First-principles data

tetragonal NiPd5 [P4/mmm]; DFT-r2SCAN; ΔE_f -0.01 eV atom⁻¹
triclinic BaSiBi [P1]; DFT-r2SCAN; ΔE_f -0.67 eV atom⁻¹
orthorhombic GaAl2SbAs2 [Imm2]; DFT-HSE06 (remark: doubtful: it includes the strain energy of another functional's geometry); ΔE_f -0.46 eV atom⁻¹
orthorhombic Si2(CN2)N2 [Cmc21]; r2SCAN+rVV10; ΔE_f -0.80 eV atom⁻¹
monoclinic SrSn(PO4)2 [C2/c]; DFT-r2SCAN; ΔE_f -2.58 eV atom⁻¹
monoclinic Sn3Si5 [Cm]; DFT-HSE06; ΔE_f 0.13 eV atom⁻¹
ZnSn3O7 [P-1]; DFT-r2SCAN; ΔE_f -1.78 eV atom⁻¹
rhombohedral scandium(III) telluride [R-3]; DFT-r2SCAN; ΔE_f -1.46 eV atom⁻¹
triclinic Na2Ba3Ca5B6N12 [P-1]; DFT-r2SCAN; ΔE_f -1.25 eV atom⁻¹
monoclinic Sn3MoO6 [P21]; r2SCAN+rVV10; ΔE_f -1.60 eV atom⁻¹
Y4HgMo3O16 [P2/c]; DFT-r2SCAN; ΔE_f -2.79 eV atom⁻¹
orthorhombic chrome carbide [Cmcm]; DFT-r2SCAN; ΔE_f 0.02 eV atom⁻¹; vs expt.: Cr3C2 (orthorhombic, Pnma): formation enthalpy = -87.8 kJ/mol (298 K)
NbMoS4 [Amm2]; r2SCAN+D3(BJ); ΔE_f -1.16 eV atom⁻¹
orthorhombic MnNiAu [Cmcm]; DFT-r2SCAN; ΔE_f -0.20 eV atom⁻¹
Pd4Cu2InGa [I4/mmm]; PET-OMat-S (machine-learned potential); ΔE_f -0.42 eV atom⁻¹
tetragonal ZnFeO2 [P42/mmc]; r2SCAN+U; ΔE_f -1.53 eV atom⁻¹
tetragonal ScTi2AuN [P4/mmm]; DFT-r2SCAN; ΔE_f -1.18 eV atom⁻¹
In4NSb3 [I222]; DFT-PBEsol; ΔE_f 0.22 eV atom⁻¹
triclinic magnesium molybdate [P-1]; DFT-r2SCAN; ΔE_f -2.49 eV atom⁻¹; vs expt.: MgMoO4 (C2/m): formation enthalpy = -341.2 kcal/mol (298 K, EMF)
tetragonal BaGa2Po4 [I422]; r2SCAN+rVV10; ΔE_f -0.70 eV atom⁻¹
triclinic Ti2Ta2Ru2Co3Ni3 [P1]; MACE-MPA-0 (machine-learned potential); ΔE_f -0.27 eV atom⁻¹
ScAgTe2 [P3m1]; MACE-MPA-0 (machine-learned potential); ΔE_f -0.79 eV atom⁻¹
orthorhombic RbCl·H2O [Pmm2]; r2SCAN+rVV10; ΔE_f -1.52 eV atom⁻¹
trigonal Sc3AsO6 [P-3m1]; r2SCAN+rVV10; ΔE_f -2.97 eV atom⁻¹
triclinic AgSiTe2 [P-1]; r2SCAN+rVV10; ΔE_f -0.06 eV atom⁻¹
Mg2Zn2InNS4 [Pca21]; DFT-r2SCAN; ΔE_f -1.04 eV atom⁻¹
orthorhombic Li5Ge3Sb [Amm2]; DFT-r2SCAN; ΔE_f -0.21 eV atom⁻¹
rhombohedral LuAg3Br6 [R-3]; r2SCAN+rVV10; ΔE_f -1.06 eV atom⁻¹
Chevrel-phase MgMo3Se4 [P-1]; DFT-r2SCAN; ΔE_f -0.79 eV atom⁻¹
monoclinic SrCaMnRuO6 [P21]; r2SCAN+U; ΔE_f -2.35 eV atom⁻¹
CaZn3.7Pt1.3 [P6/mmm], chemically disordered alloy; DFT-r2SCAN; ΔE_f -0.52 eV atom⁻¹
tetragonal SrAg5Zn [I-4m2]; DFT-HSE06 (remark: doubtful: it includes the strain energy of another functional's geometry); ΔE_f -0.14 eV atom⁻¹